Formula & Symmetry & System & Theory & Remark & Result \\
\hline
K$_{5}$BaZrAs$_{4}$ & Cc, #9 & - & r2SCAN+rVV10 & - & normalized first moment of the occupied As 4s projected density of states about E$_{F}$ -9.07 eV; number of 4p electrons per arsenic atom in filled states 4.4; normalized first moment of the occupied As 4p projected density of states about E$_{F}$ -0.94 eV \\
Er$_{2}$Pd$_{3}$In & P$\bar{3}$m1, #164 & - & r2SCAN meta-GGA & 4f moments left out & magnetic moment 0.0 μB per atom \\
V2W2S7Te & P3m1 & on the lattice of Nb2W2S7Te & OFR2 & - & magnetic moment 0.1 μB per atom \\
CsTaI$_{6}$ & C2/m, #12 & - & mBEEF & - & average volume per atom 52 Å3/atom \\
Zr$_{5}$Ge$_{3}$O$_{16}$ & P$\bar{4}$, #81 & - & GGA-PBEsol & - & heat of formation -2.9 eV/atom \\
InGa9Sn2 & P4/mmm & - & r2SCAN meta-GGA & - & average volume per atom 21 Å3/atom \\
BaGe$_{5}$ & Imma, #74 & (0 1 1) face, Ge termination above Ge and Ge & r2SCAN meta-GGA & - & scalar surface stress ½ Tr f (positive if tensile) 0.5 N/m \\
CaYCuS$_{3}$ & Cmcm, #63 & - & r2SCAN meta-GGA & - & effective hole mass parallel to a 0.99 mₑ; effective mass of holes in the c direction 1.0 mₑ; b-axis hole mass m$_{h}$,b 2.9 mₑ \\
Y$_{2}$Al & Pnma, #62 & - & r2SCAN meta-GGA & - & imaginary part of the interband dielectric function at 3 eV 12; imaginary part of the interband dielectric function at 5 eV 5.8 \\
AmOS & Cmce & - & HSE06 hybrid DFT & - & calculated bandgap 2.0 eV \\
C8H6CuN8 & C2/c & - & r2SCAN+rVV10 & - & magnetic moment 0.0 μB per atom \\
Cu3SnSeS3 & Cm & - & r2SCAN meta-GGA & - & Cu 3d PDOS at E$_{F}$ (states/eV/Cu atom) 0.59; Sn 5s PDOS at E$_{F}$ (states/eV/Sn atom) 0.012; Sn 5p PDOS at E$_{F}$ (states/eV/Sn atom) 0.045; Se 4p PDOS at E$_{F}$ (states/eV/Se atom) 0.65; S 3p PDOS at E$_{F}$ (states/eV/S atom) 0.45 \\
LiEu$_{2}$(CN$_{2}$)I$_{3}$ & Fd$\bar{3}$m, #227 & - & r2SCAN meta-GGA & - & hull distance 0.0 meV/atom; cohesive energy per atom 4.37 eV/atom; density 5.54 g/cm^3; ΔE$_{f}$ with SOC -1.370 eV/atom \\
SrLaNb$_{2}$O$_{8}$ & I$\bar{4}$, #82 & - & r2SCAN meta-GGA & - & logarithmic volume derivative of the magnetic moment 0.19; incompressibility K 89.1 GPa \\
NiPbH6 & R-3m & - & optB88-vdW & - & θ$_{D}$^el 318.6 K \\
TaNbS$_{2}$ & P$\bar{3}$1m, #162 & - & PET-OMat-S (machine-learned potential) & - & heat of formation -0.8 eV/atom \\